DFT results

Y3CrPt12 (space group P4/mmm) by r2SCAN (remark: metallic, and in good metals electrons carry most of the heat) → ratio of bulk to shear moduli (K/G) 2.61, longitudinal wave speed c_L 4.22 km s⁻¹, transverse speed of sound 2.13 km s⁻¹, v_m 2.38 km s⁻¹, Debye temperature θ_D 278 K, minimum lattice thermal conductivity 0.72 W m-1 K-1
WC-type zirconium monosulfide, biaxially strained by -2% in the (10-10) plane by HSE06 → minimum optical phonon frequency ω_min at the Γ point (imaginary modes negative) 341.5 cm^-1
Ru4Ta3Sc (space group Pmmm) by r2SCAN → formation energy per atom -0.5 eV atom⁻¹
CaAl2Si2O7(OH)2·H2O (space group Pna21) by r2SCAN → O 2p electron count per atom (filled states) 5.2, band center ε_2p − E_VBM of occupied O states -2.79 eV